Computed values

Formula  Space group  observed  Method  Formation energy [eV/atom]
Ba<sub>2</sub>CaCu<sub>2</sub>HgO<sub>6</sub> (Hg1212)  -  -  r2SCAN+U  -1.9
Mg<sub>6</sub>Co<sub>2</sub>In  Immm  -  r2SCAN meta-GGA  0.0
V12Ge3P  Pmmm  -  r2SCAN meta-GGA  -0.5
Mg3P2  P42/nmc  Mg3P2 (Ia-3): formation enthalpy -464.6 kJ/mol (298 K, relative to white phosphorus)  r2SCAN meta-GGA  -0.8